Computed values

## w-boron nitride (space group P6₃mc)
PBE+D3(BJ) results
unit cell volume (4 atoms): 23.50 Å³
volume per atom: 5.875 Å³

## orthorhombic TaVWSi₆ (space group Fmm2)
r2SCAN meta-GGA results
unit cell volume: 487.4 Å³
number of atoms in the cell: 36
volume per atom: 13.54 Å³